1. rhombohedral Sc2B2N in R-3m: DFT-r2SCAN unit cell volume (hexagonal axes) 317.4 Å³, number of formula units Z 6
2. tetragonal Cd2GeO4 in I-42m: PBEsol+D3(BJ) unit cell volume (Z = 2) 219.4 Å³
3. Mg2Pb3S3Se2 in R3m: DFT-HSE06 cell volume (hexagonal axes, 30 atoms) 720.7 Å³, volume per atom 24.02 Å³
4. monoclinic Ni4HfAs4 in C2/m: r2SCAN+rVV10 volume of the unit cell 292.9 Å³, number of atoms in the cell 18, volume per atom 16.27 Å³
5. orthorhombic MnCd3Te4 in Pmm2: r2SCAN+rVV10 unit cell volume (8 atoms) 269.0 Å³
6. trigonal Al4In3TiN8 in P3m1: DFT-PBEsol conventional cell volume 201.0 Å³, number of formula units Z 1
7. Rh3Ga in Fmmm: DFT-r2SCAN volume of the unit cell (Z = 4) 219.8 Å³
8. triclinic C4H6O2Se2 in P-1: rVV10 conventional cell volume (Z = 2) 319.3 Å³